Computed values

At the HSE06+SOC level, holes in Ca2Bi2O2Se3 (C2/m) shows a Seebeck coefficient at 600 K (doping 1e+18 per cm³) of 490 μV/K, a Seebeck coefficient at 600 K (doping 1e+19 per cm³) of 297 μV/K, a Seebeck coefficient at 600 K (doping 1e+20 per cm³) of 148 μV/K and a Seebeck coefficient at 600 K (doping 1e+21 per cm³) of 53 μV/K. According to r2SCAN+SOC, conduction-band electrons in Ba₂Se₄Si (P2₁/m) has a Seebeck coefficient at 600 K (doping 1e+18 per cm³) of -632 μV/K, a Seebeck coefficient at 600 K (doping 1e+19 per cm³) of -434 μV/K, a Seebeck coefficient at 600 K (doping 1e+20 per cm³) of -242 μV/K and a Seebeck coefficient at 600 K (doping 1e+21 per cm³) of -94 μV/K. According to r2SCAN+SOC, conduction-band electrons in As₄Mg (P4₁2₁2) (remark: The undoped crystal's own electrons and holes change the coefficient by 10 μV/K or more up to 10¹⁸ per cm³ at 900 K, and the second set's often at heavier doping and lower temperature too. Those values hang on the gap, and on giving electrons and holes the same relaxation time. r2SCAN usually makes a gap too narrow. HSE06 gives these bands a gap of 1.45 eV) has a Seebeck coefficient at 600 K (doping 1e+18 per cm³) of -664 μV/K, a Seebeck coefficient at 600 K (doping 1e+19 per cm³) of -466 μV/K, a Seebeck coefficient at 600 K (doping 1e+20 per cm³) of -270 μV/K and a Seebeck coefficient at 600 K (doping 1e+21 per cm³) of -103 μV/K. At the HSE06+SOC level, conduction-band electrons in ordered Mg₀.₅Cd₀.₅Se (P-4m2) shows a Seebeck coefficient at 600 K (doping 1e+18 per cm³) of -358 μV/K, a Seebeck coefficient at 600 K (doping 1e+19 per cm³) of -174 μV/K and a Seebeck coefficient at 600 K (doping 1e+20 per cm³) of -53 μV/K.